formula, symmetry, functional, result
hexagonal Al4SiC4, P6_3mc, DFT-r2SCAN, first-neighbor distance r(Si–C) 1.86 Å; first-neighbor distance r(Al–C) 1.91 Å
trigonal BaMg2Bi2, P-3m1, r2SCAN+rVV10, electron DOS mass m_de 1.3 mₑ; conduction band effective density of states N_c at 300 K 3.6e+19 per cm³; ΔE to next CB 0.34 eV; effective mass of holes 0.40 mₑ; hole DOS mass m_dh 0.80 mₑ; N_v at 300 K 1.8e+19 per cm³
ScZrAu, Cmcm, DFT-r2SCAN, absolute value of eQV_zz/h at the zirconium nucleus 42.1 MHz; max. NQR freq. (Zr) 12.6 MHz
"CuAl(10-1)/La2BiO2(101), coincidence cell 2", -, r2SCAN+rVV10, work per unit area to separate the interface into two free surfaces 1.44 J/m^2; shortest nearest-neighbor distance across the interface 1.82 Å; work function of CuAl minus that of La2BiO2 1.10 eV